DFT results

Experiment gives TiGa3 (I4/mmm) a Sommerfeld coefficient of 3.6 mJ/(mol K²) (tetragonal). DFT (r2SCAN) predicts that D022-TiGa3 [I4/mmm] has an energy above hull of 0.0 meV/atom, a cohesive energy of 3.70 eV/atom, a states at Fermi level of 0.33 per eV per atom, an unenhanced Sommerfeld coefficient of 3.08 mJ/(mol K²) and a density of 6.91 g/cm³.

PBEsol+DMFT predicts that Ag3 Mg4 Rh2 [P-3m1] has an electronic heat capacity coefficient γ of 7.137 mJ/(mol K²).

DFT (r2SCAN) predicts that Ba1 P3 Pd5 [Cmcm] has an energy above hull of 3 meV/atom, a cohesive energy of 4.37 eV/atom, a states at Fermi level of 0.40 per eV per atom, an unenhanced Sommerfeld coefficient of 8.55 mJ/(mol K²) and a density of 8.04 g/cm³.

r2SCAN+U+rVV10 predicts that LiMn3Cl8 [C2/m] has an energy above hull of 11 meV/atom, a states at Fermi level of 0.41 per eV per atom, an unenhanced Sommerfeld coefficient of 11.6 mJ/(mol K²) and a density of 2.87 g/cm³.

DFT (r2SCAN) gives CuGa2 co-doped with Ag (3 of 7 Cu sites) and Al (5 of 14 Ga sites) (remark: it fails the test of stability) a volume change on forming from the elements of -1.75 %, a heat of formation of -0.0298 eV/atom and an energy above competing phases of 0.065 eV/atom.

PBEsol+DMFT gives Ge2 Hf1 Ni2 V1 [Pmm2] (superlattice with 2/2 periodicity) an electronic heat capacity coefficient γ of 16.944 mJ/(mol K²).

PET-OMAD-S (machine-learned potential) gives Mg1 Pt2 Ta1 [P4/mmm] a lowest optical phonon at the zone centre (negative if imaginary) of 89.77 cm⁻¹, a mean linear thermal expansion coefficient at 300 K of 11.79 10⁻⁶/K, a mean Grüneisen parameter at 300 K of 2.326, a heat capacity at constant pressure at 300 K of 96.68 J/(mol K) and an entropy at 298.15 K of 141.44 J/(mol K).

DFT (r2SCAN) gives Ca2 Mg3 Sr2 [Cmmm] an energy above hull of 91 meV/atom, a cohesive energy of 1.84 eV/atom, a states at Fermi level of 0.79 per eV per atom, an unenhanced Sommerfeld coefficient of 13.02 mJ/(mol K²) and a density of 2.11 g/cm³.

PBEsol+DMFT gives Co2 Ta1 [Cmcm] an electronic heat capacity coefficient γ of 10.452 mJ/(mol K²).

DFT (r2SCAN) gives Sr3Zn9Al2 [Immm] an energy above hull of 57 meV/atom, a cohesive energy of 2.07 eV/atom, a states at Fermi level of 0.38 per eV per atom, an unenhanced Sommerfeld coefficient of 12.5 mJ/(mol K²) and a density of 5.33 g/cm³.

DFT (r2SCAN) predicts that Mg4Ni2Sn5 [P2/m] has an energy above hull of 139 meV/atom, a cohesive energy of 3.03 eV/atom, a states at Fermi level of 0.34 per eV per atom, an unenhanced Sommerfeld coefficient of 8.7 mJ/(mol K²), a density of 5.87 g/cm³ and a formation energy with spin-orbit coupling of -0.081 eV/atom.

r2SCAN+rVV10 predicts that PtAuBi2 [P-3m1] has an energy above hull of 43 meV/atom, a cohesive energy of 3.92 eV/atom, a states at Fermi level of 0.42 per eV per atom, an unenhanced Sommerfeld coefficient of 4.00 mJ/(mol K²), a density of 13.97 g/cm³ and a formation energy with spin-orbit coupling of -0.073 eV/atom.